CuPt-ordered In2AsSb in R3m | r2SCAN meta-GGA | third-law entropy at 298.15 K 163.80 J/(mol K)
VMoPd4 in Pmmm | r2SCAN meta-GGA | E_hull 10 meV/atom | atomization energy per atom 4.65 eV atom⁻¹ | D(EF) 0.64 per eV per atom | bare electronic specific heat coefficient γ 9.06 mJ/(mol K²) | crystallographic density Dx 10.85 g/cm³
AgTe2 in Pnnm | r²SCAN+rVV10 | E_hull 12 meV/atom | atomization energy per atom 2.75 eV atom⁻¹ | D(EF) 0.47 per eV per atom | bare electronic specific heat coefficient γ 3.33 mJ/(mol K²) | crystallographic density Dx 6.99 g/cm³ | formation energy with SOC -0.028 eV atom⁻¹
NaPr2(SO4)2F3 in C2/c | r2SCAN meta-GGA | Cv (T = 50 K) 56 J/(mol K) | Cv (T = 100 K) 142 J/(mol K) | Cv (T = 200 K) 237 J/(mol K) | Cv (T = 298 K) 285 J/(mol K) | Cv (T = 600 K) 354 J/(mol K) | Cv (T = 1000 K) 381 J/(mol K)
CV2 in P-3m1, +1.2% axial strain in the [0001] direction | PBEsol+DMFT | Sommerfeld coefficient γ 3.048 mJ/(mol K²); vs experiment: unstrained VC0.5 (alloy, orthorhombic, Pbcn): Sommerfeld coefficient 2.27 mJ/(mol K²)
MoGeO2 in C2/m, (010) biaxial strain, ε = -3% | PBEsol+DMFT (remark: doubtful: differences from other cells or methods may come from unequal k-meshes, smearings or other settings) | Sommerfeld coefficient γ 3.152 mJ/(mol K²)
K6MgCl8 in Fm-3m | r²SCAN, harmonic | ratio of the frequencies just above and just below the lowest phonon gap in r2SCAN (1 for a gapless spectrum) 1.14 | ZPVE (r²SCAN) 24.7 meV/atom | phonon entropy at 298 K calculated with r2SCAN 580 J/(mol K)
HfZrCN in P4/mmm | GGA-PBEsol | third-law entropy at 298.15 K 75.72 J/(mol K)
GaIn2Sb3 in P3m1 | GGA-PBEsol | lowest q = 0 optical phonon frequency ν_opt (minus sign if imaginary) 30.18 cm^-1 | mean linear thermal expansivity at room temperature 6.076 ppm/K | Grüneisen constant γ at room temperature 0.668 | Cp (300 K) 145.26 J/(mol K) | third-law entropy at 298.15 K 255.90 J/(mol K)
Si-doped ZrO2 glass (21 cation % Si) | r²SCAN+rVV10 (remark: a learned potential made the glass) | lattice vibrational entropy at room temperature 2.15 k_B per atom | vibrational zero-point energy 75.7 meV/atom
Ti4TaN4 in I4/m | r2SCAN meta-GGA | S_vib(50 K) 4.5 J/(mol K) | S_vib(100 K) 28.8 J/(mol K) | S_vib(200 K) 91.8 J/(mol K) | S_vib(298 K) 151.2 J/(mol K) | S_vib(600 K) 284.4 J/(mol K) | S_vib(1000 K) 393.3 J/(mol K)
ZrNb3C4 in Cmmm | PBEsol+DMFT | Sommerfeld coefficient γ 8.568 mJ/(mol K²)
Sr5As4 in Cmce, temperature: 300 | PET-OMAD, anharmonic (SCPH), at 300 K, on a structure that the potential relaxed and DFT didn't | volume at room temperature from SCPH with a machine-learned potential 29.44 Å³/atom | vibrational entropy at room temperature from SCPH with a machine-learning potential 376.2 J/(mol K)
La12Co6Ag in Im-3 | r²SCAN+DMFT at 600 K with a fixed double counting | proportion of states on the magnetic ions at the poorer edge of the DMFT band gap, defined as 0 if the gap is absent or set by a broad band 0.00 % | electronic heat capacity coefficient by DMFT 53.8 mJ/(mol K²)
amorphous As5Se86Te9 | r²SCAN+rVV10 (remark: a learned potential made the glass) | lattice vibrational entropy at room temperature 5.47 k_B per atom | vibrational zero-point energy 23.4 meV/atom
Hf10FeSb5 in I422 | r2SCAN meta-GGA | E_hull 0.0 meV/atom | atomization energy per atom 5.58 eV atom⁻¹ | D(EF) 0.63 per eV per atom | bare electronic specific heat coefficient γ 23.7 mJ/(mol K²) | crystallographic density Dx 12.17 g/cm³ | formation energy with SOC -0.517 eV atom⁻¹